First-principles data

Calculations on Ge₂S₃ in Cmcm with r2SCAN+rVV10 with independent particles and HSE06's gap yield a high-frequency dielectric constant ε∞ in the independent-particle approximation of 5.78, a polarization-dependent absorption edge shift of 0.26 eV, a theoretical maximum solar cell efficiency for a film 500 nm thick of 10.2 % and an absorption coefficient at 589 nm of 0.00 per μm. With LDA, we obtain for ordered Hf₀.₂₅Zr₀.₇₅C in Pm3̄m (remark: doubtful: it includes the strain energy of another functional's geometry) a ΔHf of -0.99 eV per atom. With GLLB-SC, we obtain for a sheet of CdZnBr4 (remark: doubtful) a hole effective mass mh* harmonically averaged over directions of 1.059 m_e. With PBE, from the Fermi surface, we obtain for Zr₃Mo₃As₂P in P6̄2m an average plasma frequency of 2.30 eV. With PET-OMat-S (machine-learned potential), we obtain for ordered Sn₀.₇₅Ge₀.₂₅Te₀.₅Se₀.₅ in Cm a mean atomic volume of 30.4 Å^3/atom. With PBEsol, we obtain for RbYS₂ in R3̄m a Hill-averaged shear modulus GH of 28.79 GPa, an E_Hill of 71.62 GPa, a c11 of 90.17 GPa, a c12 of 24.86 GPa and a c13 of 26.40 GPa. With PBE+D3(BJ), we obtain for a nanosheet of alpha-stannous oxide in P4/nmm (4 layers thick) a cleaving energy of 0.58 J/m². With r2SCAN, we obtain for BaSbO₃ in Pm3̄m an energy width ΔE of the transparent range above the lowest plasmon resonance of 1.97 eV, a hyperbolic window width ΔE of 0.00 eV, a chroma C* of 54, a CIE L* of 23, an a* (+ red, − green) of 53 and a yellowness (b*) of -8.